At the SevenNet-l3i5 (machine-learned potential) level, cubic AuMnSi in F-43m, no. 216 shows a volume of the conventional unit cell (12 atoms) of 222.5 Å³ and a volume per atom of 18.54 Å³.
At the DFT-r2SCAN level, hexagonal Zr3RhPdAuZn3 in P-6, no. 174 shows a cell volume (Z = 1) of 156.4 Å³ and a volume per atom of 17.38 Å³.
According to DFT-PBEsol, monoclinic Y2Pd2Cu3 in C2/m, no. 12 has a volume of the unit cell (Z = 2) of 239.5 Å³ and a volume per atom of 17.11 Å³.
According to r2SCAN+rVV10, KCaI2Br in P21/m has a conventional cell volume of 390.8 Å³ and a number of formula units Z of 2.
At the HSE06+D3 level, BiMg2SbAs2Br4 in R3m shows a unit cell volume (hexagonal axes, Z = 3) of 820.8 Å³ and a volume per atom of 27.36 Å³.
At the DFT-HSE06 level, wurtzite-stannite Cu2CdSiSe4 shows a unit-cell volume (16 atoms) of 364.3 Å³.
According to r2SCAN+D4, rhombohedral Bi2TeS2 in R3m, no. 160 has a unit cell volume (hexagonal axes, Z = 3) of 435.6 Å³.
At the rev-vdW-DF2 level, hexagonal AuZn in P-6m2, no. 187 shows a unit-cell volume (Z = 1) of 37.44 Å³ and a volume per atom of 18.72 Å³.